DFT results

Compound & Space group & Method & Conventional cell volume (12 atoms) [Å³] \\
\hline
Ta2Co & I4/mcm & DFT-PBEsol & 180.6 \\